Calculated properties

Formula, Space group, Functional, Result
orthorhombic scandium hafnium platinum germanide (Sc₂HfPt₃Ge₃), #38, r2SCAN, shear modulus 66.8 GPa; Young's modulus 177 GPa; Poisson ratio 0.32; density 11.7 g/cm³; hydrostatic bulk modulus 164 GPa; universal anisotropy index 0.18
orthorhombic intermetallic Mn₂Pt₃Cu₃, #47, r2SCAN, shear modulus 73.7 GPa; Young's modulus 195 GPa; Poisson ratio 0.32; density 13.4 g/cm³; hydrostatic bulk modulus 180 GPa; universal anisotropy index 0.77
monoclinic zirconium cobalt germanide (Zr₄CoGe₃), #6, r2SCAN, shear modulus 73.2 GPa; Young's modulus 185 GPa; Poisson ratio 0.27; density 7.22 g/cm³; hydrostatic bulk modulus 133 GPa; universal anisotropy index 0.56
triclinic C₈H₂₀S₂Si₂, #2, r²SCAN+rVV10, shear modulus 3.9 GPa; Young's modulus 10.1 GPa; Poisson ratio 0.31; density 1.24 g/cm³; hydrostatic bulk modulus 8.7 GPa; universal anisotropy index 4.8
triclinic barium magnesium iridium oxide (Ba₅MgIr₄O₁₈), #1, r2SCAN, shear modulus 24 GPa; Young's modulus 59 GPa
hexagonal hafnium tantalum boride (HfTa₂B₆), #191, r2SCAN, shear modulus 225 GPa; Young's modulus 538 GPa
tetragonal intermetallic Ti₅Rh₃, #123, r2SCAN, shear modulus 66.9 GPa; Young's modulus 178 GPa; Poisson ratio 0.33; density 7.52 g/cm³; hydrostatic bulk modulus 178 GPa; universal anisotropy index 0.32
Sr6Sb2ON, Fm-3m, r²SCAN+rVV10, shear modulus 37.1 GPa; Young's modulus 90.1 GPa; Poisson ratio 0.21; density 4.96 g/cm³; hydrostatic bulk modulus 52.5 GPa; universal anisotropy index 0.02